Task: estimate the DFT-HSE06 result for S in place of Ge at the interface of NiGe(010) on Ge(001) (1.55×10¹⁴ per cm²) (remark: an idealized interface; the same calculation in r2SCAN failed its lab check).
Answer: electron barrier 0.64 eV and hole barrier 0.11 eV

Task: estimate the r2SCAN+rVV10 with HSE06 band edges result for Ir(001) in contact with Pb-terminated PbTiO3(100).
Answer: electron barrier 1.63 eV

Q: What does r2SCAN+rVV10 with HSE06 band edges give for trigonal PtSe2(0001) deposited on monoclinic MgGeO3(11-1) (remark: this method failed a lab check: a barrier's change between two metals on one substrate)?
A: The electron barrier is 3.41 eV and the hole barrier is 1.18 eV.

Q: What does r2SCAN+rVV10 with HSE06 band edges give for hexagonal Nb2GaC(0001) deposited on cubic MgS(100) (remark: this method failed a lab check: a barrier's change between two metals on one substrate)?
A: The electron barrier is 0.01 eV and the hole barrier is 3.82 eV.

Q: What does r2SCAN+rVV10 with HSE06 band edges give for cubic Mo3Ga(100) deposited on tetragonal Ba2OTe(001), coincidence cell 2 (remark: this method failed a lab check: a barrier's change between two metals on one substrate)?
A: The electron barrier is 0.0899 eV and the hole barrier is 2.33 eV.

Q: What does r2SCAN with HSE06 band edges give for RuO2 on top of β-Ga2O3(010) (remark: this method failed its lab check)?
A: The electron barrier is 1.48 eV and the hole barrier is 2.70 eV.

Task: estimate the r2SCAN+rVV10 with HSE06 band edges result for Fe(110) in contact with layered boron nitride-structured BN(0001).
Answer: electron barrier 2.91 eV

Q: What does r2SCAN with HSE06 band edges give for TaIr3 on β-Ga2O3(100) (remark: this method failed its lab check)?
A: The electron barrier is 0.61 eV and the hole barrier is 3.57 eV.

Task: estimate the r2SCAN with HSE06 band edges result for ScIr2 on top of 6H-SiC(000-1) (remark: this method failed its lab check).
Answer: electron barrier 0.93 eV and hole barrier 1.98 eV

Q: What does r2SCAN with HSE06 band edges give for YNi on top of 4H-SiC(000-1) (remark: this method failed its lab check)?
A: The electron barrier is 1.70 eV and the hole barrier is 1.43 eV.

Q: What does r2SCAN+rVV10 with HSE06 band edges give for B2 ThTe(110) deposited on cubic AlP(110) (remark: this method failed a lab check: a barrier's change between two metals on one substrate)?
A: The electron barrier is 0.131 eV and the hole barrier is 2.13 eV.

Task: estimate the r2SCAN+rVV10 with HSE06 band edges result for face-centered cubic Au(111) deposited on tetragonal ZnCN2(110) (remark: this method failed a lab check: a barrier's change between two metals on one substrate).
Answer: electron barrier 3.27 eV and hole barrier 1.65 eV

Q: What does r2SCAN with HSE06 band edges give for Pd5In3 on top of CdZnTe2(001) (remark: this method failed its lab check)?
A: The electron barrier is 0.69 eV and the hole barrier is 0.79 eV.

Q: What does r2SCAN+rVV10 with HSE06 band edges give for orthorhombic LaRh(010) deposited on rhombohedral SrCN2(01-12) (remark: this method failed a lab check: a barrier's change between two metals on one substrate)?
A: The electron barrier is 1.07 eV and the hole barrier is 3.34 eV.

Q: What does r2SCAN+rVV10 with HSE06 band edges give for 3C-Ag(100) deposited on hexagonal CuScO2(10-10) (remark: this method failed a lab check: a barrier's change between two metals on one substrate)?
A: The electron barrier is 1.70 eV and the hole barrier is 1.96 eV.

Q: What does r2SCAN+rVV10 with HSE06 band edges give for hexagonal Ru(0001) deposited on t-ZrO2(101) (remark: this method failed a lab check: a barrier's change between two metals on one substrate)?
A: The electron barrier is 1.90 eV and the hole barrier is 3.79 eV.